When the (001) face of orthorhombic Y3C in Immm, No. 71 (top layer Y, then YC) is calculated with r2SCAN+rVV10, the E_cleav is 122.4 meV Å⁻² and the scalar surface stress ½ Tr f (positive if tensile) is 0.7 N/m.